Simulation summary

When hexagonal Cu2HfGa (P6_3/mmc) is calculated with r²SCAN, the cell volume (Z = 2) is 118.6 Å³. We ran r²SCAN on hexagonal CaRu6P4 (P-6m2) and found that its cell volume (11 atoms) is 153.1 Å³. We ran PBEsol on monoclinic ZrTa2W8 (C2/m) and found that its cell volume (Z = 2) is 359.8 Å³ and its volume per atom is 16.36 Å³. We ran WC on CuPt-ordered In2AsSb and found that its cell volume (hexagonal axes) is 383.6 Å³, its number of atoms in the cell is 12 and its volume per atom is 31.97 Å³. We ran r2SCAN+rVV10 on monoclinic CaAgBiTe3 (P2_1/m) and found that its cell volume is 368.5 Å³, its number of atoms in the cell is 12 and its volume per atom is 30.71 Å³. When SnGe (P3m1) is calculated with GFN1-xTB (tight binding), the cell volume is 171.5 Å³ and the number of formula units Z is 3. We ran PBEsol on hexagonal Zr2PbO3 (P-6m2) and found that its cell volume is 86.09 Å³, its number of atoms in the cell is 6 and its volume per atom is 14.35 Å³. We ran r²SCAN on oP10-iron tetraboride and found that its cell volume (Z = 2) is 71.10 Å³.